First-principles data

We ran r2SCAN on ZrBi<sub>2</sub>CaO<sub>6</sub> (R3, #146) (remark: signs depend on the cell's orientation) and found that its second-harmonic coefficient (d31) is 6.58 pm/V, its second-harmonic coefficient (d33) is 6.30 pm/V, its second-harmonic coefficient (d11) is 2.67 pm/V and its second-harmonic coefficient (d22) is 1.75 pm/V. We ran r2SCAN on Sr2ZnSnS5 (Cmc21) (remark: signs depend on the cell's orientation) and found that its second-harmonic coefficient (d33) is -13.5 pm/V, its second-harmonic coefficient (d31) is -9.96 pm/V and its second-harmonic coefficient (d32) is 7.83 pm/V. When CuLa<sub>3</sub>SiSe<sub>7</sub> (P6<sub>3</sub>, #173) is calculated with r2SCAN (remark: signs depend on the cell's orientation), the second-harmonic coefficient (d31) is 5.46 pm/V and the second-harmonic coefficient (d33) is -1.13 pm/V. We ran r2SCAN on NbTaSnO<sub>6</sub> (Cm, #8) (remark: signs depend on the cell's orientation) and found that its second-harmonic coefficient (d31) is 3.89 pm/V, its second-harmonic coefficient (d12) is -2.64 pm/V, its second-harmonic coefficient (d33) is 1.17 pm/V, its second-harmonic coefficient (d11) is 0.92 pm/V, its second-harmonic coefficient (d32) is 0.20 pm/V and its second-harmonic coefficient (d13) is 0.15 pm/V. When MgCdTeSe (Cc) is calculated with r2SCAN (remark: signs depend on the cell's orientation), the second-harmonic coefficient (d32) is -19.9 pm/V, the second-harmonic coefficient (d31) is 19.5 pm/V, the second-harmonic coefficient (d11) is 3.29 pm/V, the second-harmonic coefficient (d13) is -1.55 pm/V, the second-harmonic coefficient (d12) is -1.11 pm/V and the second-harmonic coefficient (d33) is -0.27 pm/V. We ran r2SCAN on AlGaCu<sub>2</sub>Te<sub>4</sub> (I-4, #82) (remark: signs depend on the cell's orientation) and found that its second-harmonic coefficient (d14) is 104 pm/V and its second-harmonic coefficient (d31) is -1.44 pm/V. When ordered Mg<sub>0.5</sub>Hg<sub>0.5</sub>Te (I-42d, #122) is calculated with r2SCAN (remark: signs depend on the cell's orientation), the second-harmonic coefficient (d14) is 85.7 pm/V. We ran r2SCAN on Ga<sub>2</sub>Rb<sub>2</sub>P<sub>2</sub>S<sub>9</sub> (Pmn2<sub>1</sub>, #31) (remark: signs depend on the cell's orientation) and found that its second-harmonic coefficient (d33) is 9.17 pm/V, its second-harmonic coefficient (d31) is -6.45 pm/V and its second-harmonic coefficient (d32) is 3.35 pm/V. When biphosphammite (ammonium dihydrogen phosphate) is calculated with r2SCAN (remark: signs depend on the cell's orientation), the second-harmonic coefficient (d14) is 0.62 pm/V. When Ca<sub>2</sub>SiB<sub>2</sub>O<sub>7</sub> (P-42<sub>1</sub>m, #113) is calculated with r2SCAN (remark: signs depend on the cell's orientation), the second-harmonic coefficient (d14) is 0.22 pm/V. We ran r2SCAN on ZnS (zinc sulfide) (P3m1, #156) (remark: signs depend on the cell's orientation) and found that its second-harmonic coefficient (d33) is 11.4 pm/V, its second-harmonic coefficient (d31) is -5.11 pm/V and its second-harmonic coefficient (d22) is 0.01 pm/V. We ran r2SCAN on rhombohedral perovskite AlBiO<sub>3</sub> (remark: signs depend on the cell's orientation) and found that its second-harmonic coefficient (d31) is -9.07 pm/V, its second-harmonic coefficient (d22) is -5.57 pm/V and its second-harmonic coefficient (d33) is -2.09 pm/V. We ran r2SCAN on BeRbF<sub>3</sub> (P2<sub>1</sub>2<sub>1</sub>2<sub>1</sub>, #19) (remark: signs depend on the cell's orientation) and found that its second-harmonic coefficient (d14) is -0.01 pm/V. We ran r2SCAN on TiAl<sub>2</sub>MgO<sub>6</sub> (R3, #146) (remark: signs depend on the cell's orientation) and found that its second-harmonic coefficient (d11) is 4.01 pm/V, its second-harmonic coefficient (d33) is 3.35 pm/V, its second-harmonic coefficient (d22) is -1.06 pm/V and its second-harmonic coefficient (d31) is -0.23 pm/V.